Pa15WN16 (Im-3m) | r²SCAN | energy of formation -1.66 eV per atom